| Compound | Symmetry | Functional | Result |
|---|---|---|---|
| Hg4STe3 | #8 | PBEsol | cell volume 515.7 Å³; number of formula units Z 2; volume per atom 32.23 Å³ |
| In4AsSe3 | #139 | r2SCAN+rVV10 | volume of the unit cell 384.3 Å³; number of atoms in the cell 16 |